| Crystal | Symmetry | Functional | Remark | Result |
|---|---|---|---|---|
| K<sub>2</sub>MgGeSe<sub>4</sub> | I-42m | r²SCAN+rVV10 | - | unit cell volume (Z = 2) 421.9 Å³; volume per atom 26.37 Å³ |
| Fe<sub>5</sub>Pt<sub>4</sub>Ni | P4/mmm | EAM (force field) | - | unit cell volume (10 atoms) 124.6 Å³; volume per atom 12.46 Å³ |
| KInP | C2/m | r²SCAN+rVV10 | - | unit cell volume 343.4 Å³; number of formula units Z 4 |
| alpha-Bi<sub>2</sub>O<sub>2</sub>(SeO<sub>3</sub>) | Aem2 | PBE0 | - | unit cell volume (64 atoms) 1055 Å³ |
| KScSe<sub>2</sub> | P-3m1 | r²SCAN+rVV10 | - | unit cell volume (Z = 1) 103.9 Å³ |
| HfTa<sub>8</sub>AlC<sub>6</sub> | P-6m2 | MACE-MPA-0 (machine-learned potential) | - | unit cell volume 209.3 Å³; number of formula units Z 1; volume per atom 13.08 Å³ |
| TaCuGa<sub>2</sub> | P4/mmm | revTPSS | - | unit cell volume (4 atoms) 57.32 Å³ |
| Ba<sub>3</sub>STe<sub>2</sub> | I4/mmm | DFT-HSE06 | - | unit cell volume (Z = 2) 482.0 Å³ |
| TiW | P21/m | MACE-MPA-0 (machine-learned potential) | - | unit cell volume (4 atoms) 64.74 Å³ |
| HfZrS<sub>4</sub> | C2/m | SevenNet-l3i5+D3(BJ) (machine-learned potential) | - | unit cell volume 524.6 Å³; number of formula units Z 4 |
| Sr<sub>2</sub>Cu<sub>2</sub>O<sub>5</sub> | P4/mmm | DFT-r2SCAN | - | unit cell volume (Z = 1) 110.8 Å³; volume per atom 12.31 Å³ |
| rutile VO<sub>2</sub> | P4<sub>2</sub>/mnm | MACE-MPA-0 (machine-learned potential) | doubtful: it relaxed to a cell whose proportions differ from the given one's by over 8% | unit cell volume (6 atoms) 62.04 Å³; volume per atom 10.34 Å³ |
| Cs2KIrH6 | Fm-3m | DFT-PBEsol | - | unit cell volume 668.6 Å³; number of atoms in the cell 40 |
| CrCoO<sub>3</sub> | R3c | DFT-PBE | not the ground state | unit cell volume (hexagonal axes) 277.5 Å³; number of formula units Z 6; volume per atom 9.250 Å³ |
| KGeO6I | P312 | SevenNet-0 (machine-learned potential) | - | unit cell volume (9 atoms) 138.4 Å³ |
| Ni2In-type Fe<sub>2</sub>Ge | - | DFT-PBEsol | - | unit cell volume (Z = 2) 69.87 Å³ |
| TiNbRu<sub>2</sub> | Fm-3m | MACE-MPA-0 (machine-learned potential) | - | unit cell volume 244.4 Å³; number of formula units Z 4 |
| Rb2CaMgSb2 | P-4m2 | DFT-PBEsol | - | unit cell volume (Z = 1) 217.8 Å³; volume per atom 36.29 Å³ |
| AgAlS<sub>2</sub> | Amm2 | DFT-PBEsol | - | unit cell volume 667.9 Å³; number of atoms in the cell 32 |
| FrLiHgS2 | I-4m2 | MS-B86bl | - | unit cell volume (Z = 2) 277.6 Å³ |
| ScAu<sub>2</sub> | I4/mmm | AM05 | - | unit cell volume 106.8 Å³; number of atoms in the cell 6 |
| NaMg<sub>2</sub>Hf<sub>2</sub>Ta | P-6m2 | DFT-r2SCAN | - | unit cell volume (6 atoms) 136.4 Å³ |
| Ca<sub>3</sub>SiS | Pm-3m | DFT-PBE | - | unit cell volume (Z = 1) 143.7 Å³ |
| TaSe2Br2 | C2/m | r²SCAN+rVV10 | - | unit cell volume (Z = 4) 511.0 Å³ |
| hauerite (MnS<sub>2</sub>) | - | DFT-HSE06 | - | unit cell volume (Z = 4) 227.6 Å³; volume per atom 18.97 Å³ |
| scheelite ZrGeO<sub>4</sub> | - | DFT-HSE06 | - | unit cell volume (Z = 4) 249.4 Å³ |
| body-centered cubic Ti | - | DFT-PBE | - | unit cell volume (2 atoms) 34.39 Å³; volume per atom 17.20 Å³ |
| InCuPbS3 | Ama2 | DFT-r2SCAN | - | unit cell volume 503.9 Å³; number of atoms in the cell 24 |
| layered hexagonal MgMoN<sub>2</sub> | - | DFT-r2SCAN | - | unit cell volume 77.20 Å³; number of atoms in the cell 8 |
| Nb7HTe2 | Imm2 | r²SCAN+rVV10 | - | unit cell volume 372.0 Å³; number of formula units Z 2; volume per atom 18.60 Å³ |
| Ga<sub>3</sub>AlP<sub>2</sub>Sb<sub>2</sub> | Cmm2 | DFT-PBEsol | - | unit cell volume 387.3 Å³; number of formula units Z 2; volume per atom 24.21 Å³ |
| MgVN<sub>2</sub> | R-3m | DFT-PBEsol | - | unit cell volume (hexagonal axes, Z = 3) 108.1 Å³ |